{"compound": "TlCuAsO4", "space_group": "C2/c", "method": "r2SCAN", "vibrational entropy (50 K) [J/(mol K)]": 32.2, "vibrational entropy (100 K) [J/(mol K)]": 71.4, "vibrational entropy (200 K) [J/(mol K)]": 135.8, "vibrational entropy (298 K) [J/(mol K)]": 184.8, "vibrational entropy (600 K) [J/(mol K)]": 289.8, "vibrational entropy (1000 K) [J/(mol K)]": 374.5}
{"compound": "LiPrO2", "space_group": "P21/c", "method": "r2SCAN", "vibrational entropy (50 K) [J/(mol K)]": 4.8, "vibrational entropy (100 K) [J/(mol K)]": 18.8, "vibrational entropy (200 K) [J/(mol K)]": 52.0, "vibrational entropy (298 K) [J/(mol K)]": 81.2, "vibrational entropy (600 K) [J/(mol K)]": 143.2, "vibrational entropy (1000 K) [J/(mol K)]": 192.0}